Calculated properties

1L-ZrSe3/1L-MoS2 by r²SCAN+rVV10 => interlayer binding energy 17.2 meV/Å^2, interlayer distance d 3.46 Å, interface dipole energy -0.116 eV
1L-HfSeS/1L-HfSe2 by r²SCAN+rVV10 => interlayer binding energy 13.6 meV/Å^2, interlayer distance d 3.39 Å, interface dipole energy -0.00537 eV
1L-MoSeS/1L-Bi2Te3 by r²SCAN+rVV10 => interlayer binding energy 15.41 meV/Å^2, interlayer distance d 3.476 Å, interface dipole energy 0.097 eV
1L-PtSSe/1L-BiTeCl by r²SCAN+rVV10 => interlayer binding energy 11.08 meV/Å^2, interlayer distance d 3.38 Å
1L-GeBi2Te4/1L-ZnPS3 by r²SCAN+rVV10 => interlayer binding energy 13.44 meV/Å^2, interface dipole energy 0.045 eV
1L-MoSeS/1L-MoSe2 by r²SCAN+rVV10 => interlayer binding energy 17.43 meV/Å^2, interlayer distance d 3.462 Å, interface dipole energy 0.07 eV
PtSTe on HfS2 by r²SCAN+rVV10 (remark: unreliable, as it has next to no gap) => interlayer binding energy 14.66 meV/Å^2, interlayer distance d 3.558 Å, interface dipole energy -0.209 eV
1L-CdBr2/1L-In2Se3-oct by r²SCAN+rVV10 => interlayer binding energy 10.4 meV/Å^2, interlayer distance d 3.57 Å, interface dipole energy -0.0653 eV